Computed values

Y3Rh2AgIn3 in P-62m was studied in r²SCAN, where its superconducting gap parameter Δ equals 0.060 meV, its superconducting London penetration depth equals 57 nm, its coherence length equals 1200 nm, its electronic specific heat coefficient γ including electron-phonon enhancement equals 17 mJ/(K² mol of formula units), its N(E_F) for both spins equals 0.57 per eV per atom and its plasma energy ħω_p equals 4.2 eV. Within r2SCAN+DMFT at 600 K with a fixed double counting, paramagnetic, Ti3Mn3C in Fd-3m (double counting: fixed, bands: r2scan, kelvin: 600) is found to have a DMFT gap in the paramagnetic phase of 0.0 eV, a long-lived local magnetic moment (DMFT) of 0.95 Bohr magnetons and an instantaneous local moment from dynamical mean-field theory of 2.3 Bohr magnetons. amorphous Sn64Zn25Ge11 oxide was studied in r2SCAN+rVV10 (remark: a learned potential made the glass), where its material density equals 6.23 g/cm³. HoCrO4 in P21/c was studied in r²SCAN, where its shear modulus G equals 51 GPa and its elastic modulus (E) equals 134 GPa. Within r²SCAN, Al2Ge2O7 in C2/c is found to have a bulk elastic modulus of 121 GPa. Li3CeBi2S6 in C2/m was studied in r²SCAN, where its splitting between the top valence band and the next same-spin band equals 1.27 eV and its splitting between the highest spin-up and highest spin-down valence states equals 1.28 eV. K2TcBrCl5 in I4mm was studied in HSE, where its theoretical bandgap equals 3.08 eV. Within r²SCAN, BaLa2Ta2N6 in I4/mmm (T/K = 600) is found to have a median mean free path Λ of thermal energy carriers of 4.1 nm, a median heat-carrier speed of 2.8 km s⁻¹ and a median relaxation time of heat-carrying phonons of 2.3 ps.